- ZrNbSe4 in No. 10, 2D slab, 2 layers: PBEsol+DMFT electronic heat capacity coefficient γ 6.936 mJ/(mol K²)
- Mo4Ag in No. 87: PBEsol+DMFT electronic heat capacity coefficient γ 11.820 mJ/(mol K²)